Calculated properties

monoclinic Mg5Cd3Hf4O16 (C2, No. 5) was studied in DFT (r2SCAN), where its ρ_calc equals 6.76 g/cm^3, its decomposition energy (negative if stable) equals 32 meV atom⁻¹ and its atomization energy per atom equals 5.88 eV per atom.

tetragonal V7Sn (I4/mmm, No. 139) was studied in DFT-PBEsol, where its ρ_calc equals 7.10 g/cm^3, its decomposition energy (negative if stable) equals 24 meV atom⁻¹ and its total density of states (TDOS) at EF equals 1.45 per eV per atom.

Within r²SCAN+rVV10, amorphous Ti88Nb12 oxide (remark: a learned potential made the glass) is found to have a density d of 4.01 g/cm^3.

orthorhombic La3Cu2Ga (Cmmm, No. 65) was studied in DFT (r2SCAN), where its ρ_calc equals 6.76 g/cm^3.

Within DFT (r2SCAN), tetragonal tellurium diiodide (P42/mnm, No. 136) is found to have a ρ_calc of 4.00 g/cm^3 and an atomization energy per atom of 1.60 eV per atom.

Sr2ZrSe4 (P21/m) was studied in DFT (r2SCAN), where its ρ_calc equals 4.83 g/cm^3, its decomposition energy (negative if stable) equals 81 meV atom⁻¹ and its atomization energy per atom equals 4.72 eV per atom.

cubic Ba2ZrPbO6 (Fm-3m, No. 225) was studied in DFT (r2SCAN), where its ρ_calc equals 7.281 g/cm^3, its mean nearest-neighbour distance equals 2.274 Å, its a-axis lattice constant equals 8.483 Å, its mean interatomic distance between zirconium and its 6 nearest neighbouring atoms equals 2.084 Å and its mean interatomic distance between lead and its 6 nearest neighbouring atoms equals 2.158 Å.

Within r²SCAN+rVV10, orthorhombic InAl2P3 (Imm2, No. 44) is found to have a ρ_calc of 3.30 g/cm^3, a decomposition energy (negative if stable) of 4 meV atom⁻¹ and an atomization energy per atom of 4.06 eV per atom.

Within DFT (r2SCAN), tetragonal cobalt disilicide (I4/mcm, No. 140) is found to have a ρ_calc of 5.39 g/cm^3, a decomposition energy (negative if stable) of 198 meV atom⁻¹, an atomization energy per atom of 4.89 eV per atom and a total density of states (TDOS) at EF of 0.33 per eV per atom. As measured, CoSi2 (Fm-3m) has a cohesive energy of 341.1 kcal/mol (latent heat of sublimation). As measured, CoSi2 (cubic, Fm-3m) has a density of 4.95 g/cm³.

monoclinic Sc2Ti2O7 (C2/m, No. 12) was studied in DFT (r2SCAN), where its ρ_calc equals 3.43 g/cm^3 and its atomization energy per atom equals 6.95 eV per atom.

Within DFT (r2SCAN), rhombohedral NaSn2Sb2 (R-3m, No. 166) is found to have a ρ_calc of 5.41 g/cm^3, a decomposition energy (negative if stable) of 14 meV atom⁻¹, an atomization energy per atom of 2.73 eV per atom and a total density of states (TDOS) at EF of 0.45 per eV per atom.

Within DFT (r2SCAN), tetragonal Y2Ir4InSn3 (P-4m2, No. 115) is found to have a ρ_calc of 11.2 g/cm^3.

Within DFT (r2SCAN), monoclinic NaSr4SnSe2S2 (P2/c, No. 13) is found to have a ρ_calc of 4.03 g/cm^3, a decomposition energy (negative if stable) of 46 meV atom⁻¹ and an atomization energy per atom of 4.19 eV per atom.